cubic Y₃₁RhAg₃₂ (space group Im3̄m, no. 229) was studied in DFT-LDA, where its total spin moment equals 0.00 μB/formula unit.

trigonal Ba₃SrSn₂O₆ (space group P3̄m1, no. 164) was studied in r2SCAN meta-GGA, where its total spin moment equals 0.00 μB/formula unit.

BaCaMgAs2 (space group Cmc21) was studied in r2SCAN+rVV10, where its total spin moment equals 0.00 μB/formula unit.

GdMg3Rh5B (space group P2/m) was studied in r2SCAN meta-GGA, where its total spin moment equals 0.00 μB/formula unit.

Within PBE+U, orthorhombic EuCo₈P₅ (space group Pmmn, no. 59) is found to have a total spin moment of 7.07 μB/formula unit.

cubic AcAl₂ (space group Fd3̄m, no. 227) was studied in r2SCAN meta-GGA, where its total spin moment equals 0.00 μB/formula unit.

Within r2SCAN meta-GGA, orthorhombic Cs₂Rb₂PtAg₂ (space group I2₁2₁2₁, no. 24) is found to have a total spin moment of 0.00 μB/formula unit.

Within r2SCANh, triclinic YBi₁₇Sc₆O₃₆ (space group P1, no. 1) is found to have a total spin moment of 0.00 μB/formula unit.

rhombohedral lanthanum tungsten nitride was studied in r2SCAN meta-GGA, where its total spin moment equals 0.00 μB/formula unit.

Within r2SCAN meta-GGA, cubic ScRuGa₃ (space group Pm3̄m, no. 221) is found to have a total spin moment of 0.00 μB/formula unit.

Cr2SnO5 (space group Cc) was studied in r2SCAN+U+rVV10, where its total spin moment equals 0.00 μB/formula unit.

Within r2SCAN+U, Ni5F12 (space group P312) is found to have a total spin moment of 0.00 μB/formula unit.